1. Lu15ScO24 (space group C2): r²SCAN powder SHG coefficient 0.18 pm/V, maximum second-order NLO coefficient d for co-polarized fundamental and SH waves 0.29 pm/V, Miller's delta 0.007 pm/V
2. Ge₃Te₂Se (space group P3m1): r²SCAN powder SHG coefficient 1832 pm/V, maximum second-order NLO coefficient d for co-polarized fundamental and SH waves 2709 pm/V, Miller's delta 0.053 pm/V
3. Zr₄O₅N₂ (space group I4cm): r²SCAN powder SHG coefficient 2.11 pm/V, maximum second-order NLO coefficient d for co-polarized fundamental and SH waves 2.63 pm/V, Miller's delta 0.017 pm/V
4. ZnBe₂Se₃ (space group Cc): r²SCAN powder SHG coefficient 6.87 pm/V, maximum second-order NLO coefficient d for co-polarized fundamental and SH waves 9.64 pm/V, Miller's delta 0.060 pm/V
5. BaPd(IO3)4 (space group P1): r²SCAN powder SHG coefficient 7.31 pm/V, maximum second-order NLO coefficient d for co-polarized fundamental and SH waves 16.1 pm/V, Miller's delta 0.305 pm/V
6. Na(CH₄ON₂)Cl·H₂O (space group C2): r²SCAN powder SHG coefficient 0.36 pm/V, maximum second-order NLO coefficient d for co-polarized fundamental and SH waves 0.57 pm/V, Miller's delta 0.160 pm/V
7. Ta9O21(PO4) (space group I-4): r²SCAN powder SHG coefficient 0.45 pm/V, maximum second-order NLO coefficient d for co-polarized fundamental and SH waves 0.62 pm/V, Miller's delta 0.011 pm/V
8. Cd2SeS (space group P3m1): r²SCAN powder SHG coefficient 10.4 pm/V, maximum second-order NLO coefficient d for co-polarized fundamental and SH waves 21.9 pm/V, Miller's delta 0.089 pm/V
9. Ca2MoO5 (space group C2): r²SCAN powder SHG coefficient 2.10 pm/V, maximum second-order NLO coefficient d for co-polarized fundamental and SH waves 4.26 pm/V, Miller's delta 0.127 pm/V
10. ZnGa₂Se₃S (space group P1): r²SCAN powder SHG coefficient 25.3 pm/V, maximum second-order NLO coefficient d for co-polarized fundamental and SH waves 37.5 pm/V, Miller's delta 0.158 pm/V
11. La₂Ag₂O₂SeS (space group P4mm): r²SCAN powder SHG coefficient 1.63 pm/V, maximum second-order NLO coefficient d for co-polarized fundamental and SH waves 2.00 pm/V, Miller's delta 0.010 pm/V
12. Rb₃BiO₃ (space group P2₁3): r²SCAN powder SHG coefficient 0.10 pm/V, maximum second-order NLO coefficient d for co-polarized fundamental and SH waves 0.13 pm/V, RI 1.751, Miller's delta 0.011 pm/V
13. Tm(HCO2)3 (space group R3m): r²SCAN powder SHG coefficient 1.37 pm/V, maximum second-order NLO coefficient d for co-polarized fundamental and SH waves 1.95 pm/V, Miller's delta 0.177 pm/V
14. ZnAlON (space group Pca21): r²SCAN powder SHG coefficient 0.78 pm/V, maximum second-order NLO coefficient d for co-polarized fundamental and SH waves 1.24 pm/V, Miller's delta 0.023 pm/V
15. CaSbF₅ (space group Cc): r²SCAN powder SHG coefficient 0.55 pm/V, maximum second-order NLO coefficient d for co-polarized fundamental and SH waves 0.77 pm/V, Miller's delta 0.226 pm/V
16. Mg2AsN3 (space group Cmc21): r²SCAN powder SHG coefficient 1.98 pm/V, maximum second-order NLO coefficient d for co-polarized fundamental and SH waves 2.57 pm/V, Miller's delta 0.050 pm/V
17. SnP2Se6 (space group R3): r²SCAN powder SHG coefficient 38.8 pm/V, maximum second-order NLO coefficient d for co-polarized fundamental and SH waves 51.5 pm/V, Miller's delta 0.102 pm/V
18. SrZn(AsO4)(OH) (space group P212121): r²SCAN powder SHG coefficient 0.15 pm/V, maximum second-order NLO coefficient d for co-polarized fundamental and SH waves 0.21 pm/V, Miller's delta 0.015 pm/V
19. C10H24BrN2NaO5 (space group C2): r²SCAN powder SHG coefficient 0.27 pm/V, maximum second-order NLO coefficient d for co-polarized fundamental and SH waves 0.42 pm/V, Miller's delta 0.080 pm/V
20. BaIn(BF₄)F₂ (space group P1): r²SCAN powder SHG coefficient 1.79 pm/V, maximum second-order NLO coefficient d for co-polarized fundamental and SH waves 4.28 pm/V, Miller's delta 0.470 pm/V
21. ordered Ga₀.₅Al₀.₅N (space group P3m1): r²SCAN powder SHG coefficient 1.21 pm/V, maximum second-order NLO coefficient d for co-polarized fundamental and SH waves 1.78 pm/V, Miller's delta 0.023 pm/V